* VFe2O5 in #15: r2SCANh unit-cell volume 387.5 Å³, number of atoms in the cell 32
* SnNi2Y2 in #127: PBEsol volume of the conventional unit cell (Z = 2) 191.3 Å³
* Nb5CN4 in I4/m: SevenNet-0 (machine-learned potential) unit cell volume (Z = 2) 223.1 Å³
* Cs3LuCl6 in P21/c: r2SCAN+rVV10 unit cell volume (20 atoms) 727.2 Å³